crystal  symmetry  functional  result
fergusonite YNbO4  -  r2SCAN  hole Frohlich coupling 3.78; hole polaron binding 278 meV; hole polaron mass 6.7 m_e; mean longitudinal polar phonon 70 meV
Mg5SeS4  I4/mmm  r2SCAN  hole Frohlich coupling 2.48; hole polaron binding 120 meV; mean longitudinal polar phonon 47 meV
sodium scandium chloride NaScCl4  Pbcn  r2SCAN+rVV10 and r2SCAN  hole Frohlich coupling 8.28; mean longitudinal polar phonon 33 meV
LiH2PO3  Pna21  r2SCAN  hole Frohlich coupling 11.6; mean longitudinal polar phonon 77 meV